Calculated properties

With rVV10, we obtain for monoclinic C₂H₄N₂NiS₄ (P2₁/c, No. 14) a unit cell volume (Z = 4) of 755.1 Å³ and a volume per atom of 14.52 Å³.
With GGA-PBEsol, we obtain for tetragonal GdTi₂Mn₃ (P4/mmm, No. 123) (remark: not the ground state) a unit cell volume (Z = 1) of 88.87 Å³.